Simulation summary

| crystal | space group | system | method | remark | result |
|---|---|---|---|---|---|
| W3Ti | P4/mmm | - | PBEsol | without LO-TO splitting | highest-frequency Γ mode without LO–TO splitting 303 1/cm |
| β-Si3N4 | - | Ge_Si–C_Si complex | PBE0 | - | (+1/0) charge transition level above the VBM 0.93 eV; acceptor ionization energy (0/-1) 4.52 eV; (-1/-2) charge transition level above the VBM 4.57 eV |
| ZnIn2SnP4 | I-42m | p-type conduction | HSE06+SOC | - | Seebeck coefficient (1e+18 cm⁻³ doping, 300 K) 491 μV K⁻¹; Seebeck coefficient (1e+19 cm⁻³ doping, 300 K) 300 μV K⁻¹; Seebeck coefficient (1e+20 cm⁻³ doping, 300 K) 143 μV K⁻¹; Seebeck coefficient (1e+21 cm⁻³ doping, 300 K) 44 μV K⁻¹ |
| Sr4BiNTe | I4mm | - | HSE06+SOC | - | intrinsic a-axis conductivity per unit relaxation time (σa/τ) at T = 600 K 0.00041 ×10¹⁸ per Ω m s; intrinsic a-axis conductivity per unit relaxation time (σa/τ) at T = 900 K 0.016 ×10¹⁸ per Ω m s; conductivity-to-relaxation-time ratio (undoped, c direction, 600 K) 0.00012 ×10¹⁸ per Ω m s; conductivity-to-relaxation-time ratio (undoped, c direction, 900 K) 0.0049 ×10¹⁸ per Ω m s |
| RbCON4H | P-1 | - | r2SCAN | - | Frohlich constant for electrons 10.6; hole Fröhlich coupling constant 16.6; average LO phonon energy 27 meV |
| BaRh4P2 | P4_2/mnm | - | r2SCAN | metallic, and in good metals electrons carry most of the heat | B/G 3.38; vl 4.94 km/s; transverse elastic wave velocity vt 2.28 km/s; Debye velocity 2.56 km/s; Debye temperature 301 K; minimum lattice thermal conductivity 0.82 W/m·K |
| Cs3TaS4 | Pnma | - | r2SCAN+rVV10 | - | effective electron mass in the a direction 1.7 m_e; electron effective mass me* along the c direction 2.3 m_e; electron m* (∥ b) 3.2 m_e |
| MoN2F4 | P-1 | at 1 GPa | PBEsol+SOC | - | calculated VBM–CBM gap 0.00 eV |